crystal, space group, case, theory, remark, result
amorphous As44Se56, -, -, r2SCAN+D3, a learned potential made the glass, formation energy per atom -0.028 eV/atom
"Bi2Se3(0001)/GaAs(110) stack, lattice match 3", -, -, r2SCAN+rVV10, -, interfacial work of separation 0.219 J/m2; shortest nearest-neighbor distance across the interface 3.32 Å; dipole potential step across the interface 0.113 eV
B-ditantalum pentoxide, -, "iridium substitutional on tantalum, in the growth that favours it most", r2SCAN with HSE06 band edges, -, formation energy E_f of the defect with charge 0 for a Fermi level at the top of the valence band 1.75 eV; formation energy E_f of the defect with charge -1 for a Fermi level at the top of the valence band 4.07 eV; formation energy E_f of the defect with charge -2 for a Fermi level at the top of the valence band 6.84 eV
monoclinic barium bismuth oxide(111) surface, C2/m, "O termination above O and O, from the bulk band edges", r²SCAN, -, surface electron affinity (EA) 4.46 eV
HgNiO2, R-3m, -, r²SCAN, -, site magnetic moment (max.) 1.60 μ_B; magnetic polarization J 0.00 T; energy change from FM to the most stable non-FM ordering -29 meV per magnetic atom
B1 zinc monoselenide, -, -, r²SCAN, -, partial DOS of Zn 3d states at E_F per eV and Zn atom 0.020; partial DOS of Se 4p states at E_F per eV and Se atom 0.39
vacancy-ordered double perovskite cesium hexaiodotellurate(IV), -, -, PBEsol, -, heat of formation -1.04 eV/atom
Pr3Si6N11, P4bm, -, r²SCAN, -, K/G 1.51; longitudinal elastic wave velocity (v_l) 7.87 km/s; speed of sound (transverse waves) 4.67 km/s; average elastic wave velocity v_m 5.17 km/s; characteristic Debye temperature Θ 664 K; minimal lattice thermal conductivity (k_min) 1.8 W m-1 K-1
AgInGa2Br8, P-3, -, r²SCAN, -, band gap E_g neglecting spin-orbit coupling (r2SCAN) 2.96 eV
Ba2AgAl3, Cm, -, r²SCAN, "metallic, and in good metals electrons carry most of the heat", K/G 2.32; longitudinal elastic wave velocity (v_l) 3.47 km/s; speed of sound (transverse waves) 1.82 km/s; average elastic wave velocity v_m 2.03 km/s; characteristic Debye temperature Θ 197 K; minimal lattice thermal conductivity (k_min) 0.42 W m-1 K-1
RbNaZn2As2, P-3m1, -, PBEsol, -, harmonic mean of the directional hole effective masses 0.079 m_e; shear modulus (VRH average) 24.78 GPa; isotropic Young's modulus in the Voigt–Reuss–Hill (VRH) scheme 60.48 GPa; second-order elastic constant C11 114.5 GPa; second-order elastic constant C12 35.05 GPa
Li2SnSe3, Cc, "(11-1) surface, ending in Sn over Li, from the bulk band edges", r2SCAN+rVV10, -, surface electron affinity (EA) 4.37 eV